DFT results

Task: estimate the r²SCANh result for MoO$_{6}$TiZn in P3.
Answer: computed least direct gap 3.92 eV, computed band gap with spin-orbit coupling 3.83 eV, density 5.17 g/cm³ and energy above competing phases 84 meV/atom

Q: What does r²SCAN+U give for CaCu3O4 in Pm-3n?
A: The computed least direct gap is 1.21 eV.